formula & space group & functional & result \\
\hline
β-Rb₂CO₃ & - & r2SCAN & volume of the unit cell 444.5 Å³; number of formula units Z 4 \\
Ca₂NCl & No. 166 & r2SCAN+D3(BJ)-ATM & volume of the unit cell (hexagonal axes) 223.9 Å³; number of formula units Z 3 \\
Sn2Si5C5 & Cm & PBEsol & volume of the unit cell 434.0 Å³; number of formula units Z 2; volume per atom 18.08 Å³ \\
ScBe₂C₂ & No. 194 & r2SCAN & volume of the unit cell 91.10 Å³; number of atoms in the cell 10 \\
NiPdZn₂As₂ & No. 115 & PET-OMat-S (machine-learned potential) & volume of the unit cell 99.70 Å³; number of atoms in the cell 6 \\
simple hexagonal Sn & - & PET-MAD-S 1.6 (machine-learned potential) & volume of the unit cell 27.44 Å³; number of atoms in the cell 1; volume per atom 27.44 Å³ \\
kesterite Cu₂ZnSnS₄ & - & r2SCAN & volume of the unit cell (16 atoms) 317.0 Å³ \\
CsMg₃CdSb₃ & No. 25 & r2SCAN+D3(BJ) & volume of the unit cell (Z = 1) 251.7 Å³; volume per atom 31.47 Å³ \\
HgIBr & No. 8 & r2SCAN+D4 & volume of the unit cell 223.7 Å³; number of atoms in the cell 6; volume per atom 37.28 Å³ \\
InAl3O6 & R3 & SevenNet-l3i5 (machine-learned potential) & volume of the unit cell (hexagonal axes) 292.0 Å³; number of formula units Z 3 \\
SrAlSiH & No. 156 & HSE06 & volume of the unit cell 76.00 Å³; number of formula units Z 1; volume per atom 19.00 Å³ \\
CsSrI₃ & No. 62 & r2SCAN & volume of the unit cell (Z = 4) 1009 Å³ \\
AlB2-type LuB₂ & No. 191 & LDA & volume of the unit cell 31.74 Å³; number of atoms in the cell 3 \\
Mo₅Ge₂Si₃ & No. 123 & PBEsol & volume of the unit cell (10 atoms) 141.9 Å³; volume per atom 14.19 Å³ \\
Ba₄ZnAg₂Al & No. 8 & r2SCAN & volume of the unit cell 1163 Å³; number of atoms in the cell 32 \\
LaAu2Ga2 & P4/nmm & r2SCAN & volume of the unit cell 208.3 Å³; number of atoms in the cell 10; volume per atom 20.83 Å³ \\